Simulation summary

Calculations on Cu2ZnO4 (space group I41/amd) with r²SCAN yield a calculated density of 5.57 g/cm^3, a signed distance to the hull of all other phases (positive above) of 36 meV per atom and a cohesive energy of 3.84 eV/atom.